DFT results

| crystal | symmetry | theory | result |
|---|---|---|---|
| trigonal PbZn₂S₃ | P3m1 | DFT-PBEsol | unit cell volume (Z = 1) 139.1 Å³; volume per atom 23.18 Å³ |
| Sc3Si | Pm-3m | DFT-PBEsol | cell volume V 76.92 Å³; number of atoms in the cell 4 |
| Na5O2Cl | R3m | r²SCAN+rVV10 | unit cell volume (hexagonal axes, Z = 3) 392.4 Å³ |
| orthorhombic Hf₃Ni₂Si₃ | Cmcm | PET-MAD-S 1.6 (machine-learned potential) | unit cell volume (Z = 4) 480.3 Å³ |